Simulation summary

Formula & Symmetry & Case & Method & Remark & Result & measured \\
\hline
CsCaNpCl6 & P-31c, trigonal & - & r²SCAN+rVV10 & - & μ0M 0.14 T & - \\
a-Si0.78La0.22O0.515N0.916 & - & - & r²SCAN+rVV10 & a learned potential made the glass & density ρ 3.842 g cm⁻³; tensile modulus 135.280 GPa; avg. CN of cations 4.612; mean bond length ⟨d⟩ 1.997 angstrom; formation energy -1.912 eV/atom & - \\
Ru3Ir & Pmm2, orthorhombic & - & DFT (r2SCAN) & - & mean Bader charge on ruthenium atoms 0.11 e; mean Bader charge on iridium atoms -0.34 e & - \\
Mn8Ge2B3 & Pmmn, orthorhombic & - & DFT (r2SCAN) & metallic, and in good metals electrons carry most of the heat & ratio of bulk modulus to shear modulus 1.24; vl 6.14 km s⁻¹; sound velocity vT (shear mode) 3.82 km s⁻¹; mean sound velocity vm 4.21 km s⁻¹; characteristic Debye temperature Θ 555 K; amorphous limit of the lattice thermal conductivity 1.5 W/(m·K) & - \\
Ce2MgNi2 & P4/mbm & - & DFT (r2SCAN) & - & maximum ρλ over the transport axes 17.0 ×10⁻¹⁶ Ω m²; spin polarization of the current -30 % & - \\
CuAlTe2 & I-42d, tetragonal & Re replacing Al, on 1 of 8 sublattice sites & revTPSS & - & calculated maximum bandgap in the neighbourhood of the Fermi energy 0.266 eV; calculated electronic gap between occupied and empty levels 0.266 eV & undoped CuAlTe2 (chalcopyrite, I-42d): band gap = 2.06 eV (300 K) \\
LiNbRhTl & F-43m & - & optB88-vdW & - & mh* (harmonic average over directions) 0.300 m0; GH 49.22 GPa; isotropic Young's modulus in the Voigt–Reuss–Hill (VRH) scheme 131.8 GPa; C11 175.9 GPa; C12 116.1 GPa & - \\
EuCuScS3 & Cmcm & - & DFT (r2SCAN) & - & europium electric field gradient (Vzz) 3.72 ×10²¹ V/m²; quadrupole asymmetry parameter for europium 0.69; Eu NQCC (absolute value) 81.2 MHz; highest-frequency Eu NQR line 22.6 MHz; copper electric field gradient (Vzz) 0.93 ×10²¹ V/m²; quadrupole asymmetry parameter for copper 0.65 & - \\
Ba2SrBi2 & Cmc21, orthorhombic & - & r²SCAN+rVV10 and r²SCAN & - & elastic stiffness constant C44 10.9 GPa; elastic stiffness constant C55 17.7 GPa; elastic stiffness constant C66 19.2 GPa & - \\
ScAg4Al & F-43m, cubic & in the unit cell of ScCu4Al & SevenNet-0 (machine-learned potential) & - & minimum optical phonon frequency ω_min at the Γ point (imaginary modes negative) -118.9 1/cm & - \\
Pa3Hg & P4/mmm & - & DFT (r2SCAN) & - & plasma frequency 5.48 eV; RMS Fermi velocity 4.07 ×10⁵ m/s; ρ0λ product 7.48 ×10⁻¹⁶ Ω m²; ħω_p,min 5.12 eV; ωp,max 6.13 eV; product of resistivity and electron mean free path along the most favourable axis 5.91 ×10⁻¹⁶ Ω m² & - \\
Nd2Ti3O8I2 & Pbcn & - & hybrid DFT (HSE06) & 4f levels left out & calculated minimum direct band gap 2.97 eV & - \\